First-principles data

Formula; Space group; System; Functional; Result
PuC10O2N2H10Cl4; P-1; -; r2SCAN+rVV10; "shear modulus 5.9 GPa; modulus of elasticity 16.2 GPa; lateral contraction ratio ν 0.36; mass density 2.65 g/cm³; B 16.6 GPa; A^U 7.3"
N6NbTiZr4; P3m1; -; DFT-r2SCAN; calculated VBM–CBM gap 0.00 eV
In0.875Al0.125As0.3125P0.6875/Zn0.4375Cd0.3125Mg0.25Se heterojunction, strained to InP (110); -; -; HSE06 + spin-orbit coupling; "valence-band edge of In0.875Al0.125As0.3125P0.6875 above that of Zn0.4375Cd0.3125Mg0.25Se 0.764 eV; calculated bandgap of In0.875Al0.125As0.3125P0.6875 1.289 eV; calculated bandgap of Zn0.4375Cd0.3125Mg0.25Se 2.163 eV"
MnO4; P2/m; FM ordering; TM; magnetic moment 0.20 Bohr magnetons per atom